Calculations on the rhombohedral Ga2O3 (01-12)/tetragonal Sr3SiO5 (110) heterointerface with r2SCAN+rVV10 with HSE06 band edges yield a valence band discontinuity ΔE_v (positive if higher in Ga2O3) of -1.18 eV and a conduction band discontinuity ΔE_c (positive if higher in Ga2O3) of -2.15 eV.
Calculations on Lu2O2Se (space group P-3m1) with r2SCAN yield an average volume of lutetium atoms by Bader partitioning of 12.6 Å3, an average volume of oxygen atoms by Bader partitioning of 13.8 Å3 and an average volume of selenium atoms by Bader partitioning of 28.2 Å3.